First-principles data

Task: estimate the r2SCAN result for BaCaZr8(PO4)12 (P-1).
Answer: number of electrons in occupied 5p states per Ba atom 5.9, Ba 5p-band center vs. VBM (occupied states) -10.34 eV, number of electrons in occupied 4d states per Zr atom 1.7, Zr 4d-band center vs. VBM (occupied states) -3.76 eV, number of electrons in occupied 3p states per P atom 1.0 and P 3p-band center vs. VBM (occupied states) -4.90 eV

Task: estimate the r2SCAN+rVV10 result for Na6MgBr6Cl2 (Fm-3m, cubic).
Answer: energy offset between the first and second valence bands 0.00 eV

Task: estimate the r2SCAN result for Co6NiP4 (P-6m2, hexagonal).
Answer: NN Co–P separation 2.13 Å and NN Ni–P separation 2.57 Å

Q: What does r2SCAN give for the half-Heusler HfCoAs(100) surface (no spin)?
A: The surface energy per unit area is 2.24 J m⁻².

Task: estimate the r2SCAN result for HfSnO4 (I-4m2).
Answer: root-mean-square displacement of Hf along one axis at 298 K 0.060 Å, root-mean-square displacement of Sn along one axis at 298 K 0.060 Å and root-mean-square displacement of O along one axis at 298 K 0.085 Å

Task: estimate the r2SCAN result for Ba2VS3F2 (Pnma).
Answer: NN V–S separation 2.17 Å and NN Ba–F separation 2.65 Å

Q: What does r2SCAN give for gamma-TiH (P4_2/mmc, tetragonal)?
A: The ε_2^inter(0.5 eV) is 30, the ε_2^inter(0.75 eV) is 31, the ε_2^inter(1 eV) is 28, the ε_2^inter(1.25 eV) is 25, the ε_2^inter(1.5 eV) is 22 and the ε_2^inter(2 eV) is 18.

Q: What does HSE06 with spin–orbit coupling give for n-type carriers in InF3 (R-3c, rhombohedral)?
A: The peak thermoelectric power factor per relaxation time at 300 K is 3.0 ×10¹⁰ W/(m K² s), the peak thermoelectric power factor per relaxation time at 600 K is 8.3 ×10¹⁰ W/(m K² s) and the peak thermoelectric power factor per relaxation time at 900 K is 15 ×10¹⁰ W/(m K² s).

Task: estimate the r2SCAN result for ScMnC2 (P63/mmc).
Answer: magnetic moment per atom 0.00 μB per atom

Q: What does r2SCAN give for β-Nb2N (P-31m)?
A: The interband ε_2 averaged over 800–2500 nm is 29.

Task: estimate the MACE-MPA-0 (machine-learned potential) result for a neutral H vacancy in fcc PuH2 (24-atom cell, H-rich) (remark: not the ground state).
Answer: defect formation energy 1.16 eV

Task: estimate the r2SCAN+rVV10 result for C18H16ClNO (P21).
Answer: energy offset between the first and second valence bands 0.00 eV

Task: estimate the r2SCAN result for Sr3Al2N4 (Pnna, orthorhombic).
Answer: strontium phonon band centre 134 cm-1, aluminum phonon band centre 424 cm-1 and nitrogen phonon band centre 457 cm-1

Q: What does r2SCAN give for Mg12CuIn3 (P4/mmm, tetragonal)?
A: The ħω_p (intraband, unscreened) is 6.67 eV, the smallest principal value of unscreened ħω_p is 6.04 eV, the position of the lowest plasmon resonance is 11.48 eV, the −ε_1/ε_2 at 633 nm is 2.2, the percentage of solar radiation absorbed by an opaque slab is 15 % and the T_vis of a 10 nm film is 21 %.

Task: estimate the r2SCAN result for the AgPdF6(01-1) surface (P-1, triclinic) (outermost layer F, subsurface F and F).
Answer: isotropic part of the surface stress tensor (positive for tension) 1.3 N/m

Q: What does HSE06 give for Sn7S2Se2Te3 (C2/m, monoclinic) (+3% uniaxial strain along [100])?
A: The theoretical bandgap energy is 0.00 eV.

Task: estimate the r2SCAN result for Tl2BiW3O12 (R-3m).
Answer: average volume per atom 16.1 A^3/atom

Q: What does r2SCAN+rVV10 give for BaCaSiS4 (P2_1/m, monoclinic)?
A: The number of electrons in occupied 5p states per Ba atom is 6.0, the Ba 5p-band center vs. VBM (occupied states) is -12.16 eV, the number of electrons in occupied 3p states per Si atom is 2.3, the number of electrons in occupied 3p states per S atom is 5.0 and the S 3p-band center vs. VBM (occupied states) is -1.97 eV.

Q: What does r2SCAN give for 4H-Cu (P6_3/mmc, hexagonal) (remark: doubtful: the k-mesh, or the interpolation on it, may be too coarse)?
A: The CTE perpendicular to c at 300 K is 13.35 10⁻⁶/K and the linear thermal expansion coefficient parallel to the c axis at 300 K is 16.51 10⁻⁶/K.
In experiments on Cu (fcc, Fm-3m), the linear thermal expansion coefficient is 16.6 10⁻⁶/K (298 K). In experiments on Cu (phase not stated), the linear thermal expansion coefficient is 16.7 10⁻⁶/K (mean up to 100 C).

Task: estimate the r2SCAN+rVV10 result for CuAuAl2Te4 (I-4, tetragonal).
Answer: vibrational contribution to the free energy at 50 K 26 meV/atom, vibrational contribution to the free energy at 100 K 20 meV/atom, vibrational contribution to the free energy at 200 K -6 meV/atom, vibrational contribution to the free energy at 298 K -42 meV/atom, vibrational contribution to the free energy at 600 K -197 meV/atom and vibrational contribution to the free energy at 1000 K -462 meV/atom

Q: What does r2SCAN give for MgGa5N6 (P31m, trigonal)?
A: The mass density is 5.44 g/cc, the formation energy with respect to competing phases is 121 meV/atom, the E_coh per atom is 4.27 eV atom⁻¹ and the DOS at the Fermi level is 0.37 per eV per atom.

Task: estimate the r2SCAN result for ScHf5P6 (C2/m, monoclinic).
Answer: interband ε_2 averaged over 800–2500 nm 12

Q: What does r2SCAN give for Ti3CoC (Cmcm, orthorhombic)?
A: The relative change in magnetic moment per unit volumetric strain, (dM/M)/(dV/V) is 5.47 and the B is 169 GPa.

Task: estimate the r2SCAN result for Y4Ir3Au (P4/mmm, tetragonal).
Answer: relative change in magnetic moment per unit volumetric strain, (dM/M)/(dV/V) 3.38 and B 122 GPa